Q: What does MACE-MPA-0 (machine-learned potential) give for Sc₂YAlO₆ (space group R3)?
A: The volume of the unit cell (hexagonal axes, Z = 3) is 354.4 Å³.

Q: What does r²SCAN give for InGa₄AlNAs₅ (space group Cm)?
A: The volume of the unit cell (24 atoms) is 512.9 Å³.

Task: estimate the r²SCAN result for SmAg₂Ge₂ (space group I4/mmm).
Answer: volume of the unit cell (10 atoms) 206.1 Å³

Task: estimate the WC result for In₂SSe₂ (space group Immm).
Answer: volume of the unit cell 247.3 Å³ and number of atoms in the cell 10

Task: estimate the optPBE-vdW result for ZrVMo (space group P3m1).
Answer: volume of the unit cell (Z = 1) 51.74 Å³

Task: estimate the r²SCAN result for calcite (calcium carbonate).
Answer: volume of the unit cell (hexagonal axes) 370.3 Å³ and number of atoms in the cell 30

Q: What does PET-OMat-S (machine-learned potential) give for ordered Hg₀.₂₅Zn₀.₇₅Se₀.₂₅Te₀.₇₅ (space group Amm2)?
A: The volume of the unit cell (16 atoms) is 477.3 Å³.

Task: estimate the GGA-PBEsol result for Tl₃AsSe₂S (space group Cm).
Answer: volume of the unit cell (14 atoms) 379.4 Å³

Task: estimate the N12 result for Zr₃TiN (space group Pm3̄m).
Answer: volume of the unit cell 88.14 Å³ and number of formula units Z 1

Q: What does r2SCAN+rVV10 give for Ge₃Bi₂Se₃Te₃ (space group R3m)?
A: The volume of the unit cell (hexagonal axes, Z = 3) is 921.1 Å³.

Q: What does r²SCAN give for CsLuTe₂ (space group P6₃/mmc)?
A: The volume of the unit cell (Z = 2) is 306.2 Å³.

Q: What does GGA-PBE give for rock-salt TiC (space group Fm-3m)?
A: The volume of the unit cell is 81.42 Å³, the number of atoms in the cell is 8 and the volume per atom is 10.18 Å³.

Task: estimate the PET-OMat-S (machine-learned potential) result for Fe₂AlGe (space group Fmm2).
Answer: volume of the unit cell (Z = 16) 753.4 Å³ and volume per atom 11.77 Å³

Task: estimate the GGA-PBEsol result for ordered Sn₀.₂₅Ge₀.₂₅Si₀.₅O₂ (space group C2).
Answer: volume of the unit cell 368.5 Å³ and number of atoms in the cell 24

Task: estimate the HSE result for Cs2Na2NiPdSe4 (space group Pmm2).
Answer: volume of the unit cell (10 atoms) 288.1 Å³ and volume per atom 28.81 Å³

Task: estimate the r²SCAN result for HfZr₂Pt₄Ge₄ (space group Immm).
Answer: volume of the unit cell (22 atoms) 377.2 Å³